Simulation summary

crystal & symmetry & method & result \\
\hline
Pt2FeGa & I4/mmm & r2SCAN meta-GGA & calculated band gap with spin-orbit coupling 0.00 eV \\
double perovskite HoSr$_{2}$SbO$_{6}$ & - & r2SCAN meta-GGA & mean Bader charge (Sr) 1.62 e; mean Bader charge (Ho) 2.17 e; mean Bader charge (Sb) 3.05 e; mean Bader charge (O) -1.41 e \\
Rb2Cd2PBi & P4mm & r2SCAN meta-GGA & volume 32 Å³/atom \\
Al$_{3}$NiPt$_{2}$ & R3m & PET-OMat-S (machine-learned potential) & lowest optical phonon at the zone centre (negative if imaginary) 68.50 cm⁻¹ \\
SnCuTi$_{4}$C$_{2}$ & P$\bar{6}$m2 & r2SCAN meta-GGA & field gradient Vzz (C) 0.18 ×10²¹ V/m²; field gradient's asymmetry (C) 0.00 \\
Ti$_{2}$ZrGe & Cmcm & r2SCAN meta-GGA & elastic constant (C44) 81.6 GPa; elastic constant (C55) 106 GPa; elastic constant (C66) 84.3 GPa \\
K2Hg2PtCl8 & C2/m & r2SCAN+rVV10 & calculated least direct gap 2.28 eV; calculated band gap with spin-orbit coupling 1.89 eV \\
PbAgSF & P4/nmm & r2SCAN meta-GGA & formation energy -1.2 eV/atom \\